Task: estimate the r2SCAN+rVV10 result for PbMgGe2O6 (space group P-3, #147).
Answer: unit cell volume (20 atoms) 247.2 Å³

Task: estimate the MS2 result for IrAl2 (space group Fm-3m, #225).
Answer: unit cell volume (12 atoms) 199.8 Å³

Task: estimate the PBEsol result for weberite-type La3TaO7.
Answer: unit cell volume (44 atoms) 645.6 Å³

Q: What does r²SCAN give for CaCd2In2P4 (space group P-3m1, #164)?
A: The unit cell volume is 220.5 Å³ and the number of formula units Z is 1.

Q: What does LDA give for Al2CF2 (space group P-3m1)?
A: The unit cell volume is 50.52 Å³ and the number of atoms in the cell is 5.

Task: estimate the r2SCAN+rVV10 result for CsScP2S7 (space group C2).
Answer: unit cell volume (Z = 2) 563.4 Å³

Q: What does r²SCAN give for MgAgZn (space group Immm)?
A: The unit cell volume (12 atoms) is 206.6 Å³ and the volume per atom is 17.22 Å³.

Q: What does r2SCAN+rVV10 give for MgTe2 (space group Pbca, #61)?
A: The unit cell volume is 708.5 Å³ and the number of atoms in the cell is 24.

Task: estimate the r2SCAN+rVV10 result for Rb6As2Te7 (space group P-1, #2).
Answer: unit cell volume 557.1 Å³ and number of atoms in the cell 15

Q: What does SOGGA give for LaCdPS (space group R-3m, #166)?
A: The unit cell volume (hexagonal axes) is 566.2 Å³, the number of formula units Z is 6 and the volume per atom is 23.59 Å³.

Task: estimate the r²SCAN result for RuN2 (space group Pnnm, #58).
Answer: unit cell volume 53.86 Å³ and number of atoms in the cell 6

Q: What does revPBE give for jadarite NaLiHSiB3O8?
A: The unit cell volume is 641.4 Å³ and the number of formula units Z is 4.